Computed values

Q: What does r2SCAN meta-GGA give for Ag14AuAl [Amm2]?
A: The unit-cell volume is 548.5 Å³ and the number of atoms in the cell is 32.

Q: What does r2SCAN meta-GGA give for trigonal NaScSe$_2$ [P$\bar{3}$m1, No. 164]?
A: The volume of the unit cell (Z = 1) is 92.77 Å³.

Task: estimate the r2SCAN meta-GGA result for YTaC2 [Fd-3m].
Answer: volume of the unit cell 842.9 Å³, number of formula units Z 16 and volume per atom 13.17 Å³

Task: estimate the r2SCAN meta-GGA result for hexagonal TiV$_2$ZnC$_2$ [P6$_3$/mmc, No. 194].
Answer: volume of the unit cell 136.6 Å³ and number of formula units Z 2

Q: What does r2SCAN meta-GGA give for orthorhombic LaZn$_2$In [Pmma, No. 51]?
A: The volume of the conventional unit cell (8 atoms) is 178.2 Å³ and the volume per atom is 22.27 Å³.

Task: estimate the SevenNet-l3i5 (machine-learned potential) result for orthorhombic In$_3$GaN$_3$As [Amm2, No. 38].
Answer: cell volume (Z = 2) 282.7 Å³

Q: What does r2SCAN meta-GGA give for monoclinic SrMg$_3$Sn$_2$ [C2/m, No. 12]?
A: The volume of the unit cell is 660.0 Å³ and the number of atoms in the cell is 24.

Q: What does rSCAN give for pyrite-type magnesium ditelluride?
A: The unit cell volume is 355.4 Å³ and the number of formula units Z is 4.

Task: estimate the EAM (force field) result for tetragonal TiAgAl$_6$ [P4/mmm, No. 123].
Answer: volume of the conventional unit cell 135.3 Å³ and number of atoms in the cell 8

Q: What does PET-OMat-S (machine-learned potential) give for triclinic MgCo$_4$Te$_2$Se$_3$ [P1, No. 1]?
A: The unit cell volume is 195.8 Å³ and the number of atoms in the cell is 10.

Task: estimate the PET-OMAD-S (machine-learned potential) result for Ti3VC2N2 [R-3m].
Answer: unit cell volume (hexagonal axes) 222.6 Å³ and number of atoms in the cell 24

Q: What does PET-OMat-S (machine-learned potential) give for orthorhombic Fe$_4$Ni$_3$Mn [Pmmm, No. 47]?
A: The unit cell volume (Z = 1) is 89.12 Å³.

Task: estimate the r2SCAN meta-GGA result for Ir5Au [P4/mmm].
Answer: cell volume V 88.93 Å³ and number of formula units Z 1

Q: What does rev-vdW-DF2 give for orthorhombic SnI$_2$·2H$_2$O [Fmm2, No. 42]?
A: The unit cell volume (Z = 4) is 702.7 Å³.

Q: What does DFT (PBEsol) give for monoclinic La$_4$Bi$_3$Te [P2/c, No. 13]?
A: The unit cell volume (Z = 2) is 553.7 Å³.

Q: What does PET-MAD-S 1.6+D3(BJ) (machine-learned potential) give for rhombohedral GeSi$_4$C$_5$ [R3m, No. 160]?
A: The unit cell volume (hexagonal axes) is 316.7 Å³ and the number of formula units Z is 3.

Task: estimate the r2SCAN meta-GGA result for filled Re3B-type V$_3$PN.
Answer: volume of the unit cell (Z = 4) 219.4 Å³

Task: estimate the SCAN result for tetragonal MnPt$_6$In [P4/mmm, No. 123].
Answer: unit-cell volume 120.5 Å³ and number of atoms in the cell 8

Task: estimate the r2SCAN meta-GGA result for orthorhombic RhSn [Pnma, No. 62].
Answer: cell volume V 150.0 Å³ and number of formula units Z 4

Q: What does DFT-LDA give for rhombohedral lead metastannate (PbSnO$_3$) [R$\bar{3}$, No. 148]?
A: The volume of the unit cell (hexagonal axes) is 475.1 Å³, the number of formula units Z is 6 and the volume per atom is 15.84 Å³.

Task: estimate the MACE-MPA-0 (machine-learned potential) result for orthorhombic rubidium tantalate (RbTaO$_3$) [Amm2, No. 38].
Answer: cell volume (10 atoms) 137.5 Å³ and volume per atom 13.75 Å³

Task: estimate the DFT (PBEsol) result for orthorhombic TaVO$_5$ [Pmc2$_1$, No. 26].
Answer: unit cell volume 164.8 Å³, number of formula units Z 2 and volume per atom 11.77 Å³

Task: estimate the DFT (PBEsol) result for orthorhombic IrNiCu$_2$ [Pmm2, No. 25].
Answer: unit-cell volume (Z = 1) 47.67 Å³

Task: estimate the r2SCAN meta-GGA result for monoclinic Ca$_2$RhIrO$_6$ [C2/m, No. 12].
Answer: conventional cell volume 224.2 Å³, number of atoms in the cell 20 and volume per atom 11.21 Å³